DFT results

- W3ReSe6Te2 (Pmm2): PBE+D3(BJ) unit cell volume (Z = 1) 251.6 Å³, volume per atom 20.96 Å³
- Sc5Se4S (R-3m): DFT (r2SCAN) unit cell volume (hexagonal axes, 30 atoms) 593.7 Å³, volume per atom 19.79 Å³
- Ti2CoPt2CuAl2 (P-4m2): PET-OMat-S (machine-learned potential) (remark: not the ground state) volume of the conventional unit cell (Z = 1) 115.0 Å³
- GaSn2TaO6 (R3): hybrid DFT (HSE06) cell volume (hexagonal axes) 533.4 Å³, number of atoms in the cell 30
- Ni4Ti3Al (Im-3m): DFT (PBEsol) unit-cell volume 205.3 Å³, number of atoms in the cell 16
- Mg16Zn16TeS31 (Imm2): r2SCANh volume of the conventional unit cell (Z = 2) 2730 Å³, volume per atom 21.33 Å³
- Ir3AuAlB7 (Pm): DFT (PBEsol) unit cell volume (12 atoms) 126.5 Å³
- InGa4As5 (R3m): GFN1-xTB (tight binding) volume of the conventional unit cell (hexagonal axes) 727.5 Å³, number of formula units Z 3, volume per atom 24.25 Å³
- YScIn2O6 (R3): DFT (PBE) unit cell volume (hexagonal axes, 30 atoms) 398.1 Å³, volume per atom 13.27 Å³
- InSe2 (C2/m): HSE06+D3(BJ) unit cell volume 298.0 Å³, number of formula units Z 4, volume per atom 24.83 Å³
- TaNb2Si6 (C222): r2SCAN+SOC unit cell volume (18 atoms) 261.0 Å³, volume per atom 14.50 Å³
- Y2VAsO8 (I-4m2): PET-OMAD-S (machine-learned potential) unit cell volume (Z = 2) 316.0 Å³
- Na4TiO4 (P-1): DFT (r2SCAN) cell volume V 250.4 Å³, number of formula units Z 2
- Zr3PtSe8 (P-3m1): r2SCAN+D3(BJ) cell volume V 293.1 Å³, number of formula units Z 1, volume per atom 24.42 Å³
- CaRhBi2 (P4/nmm): DFT (PBEsol) unit cell volume 197.0 Å³, number of atoms in the cell 8, volume per atom 24.63 Å³
- Mg4Al6Te13 (I-43m): r2SCAN+rVV10 unit-cell volume 1688 Å³, number of formula units Z 2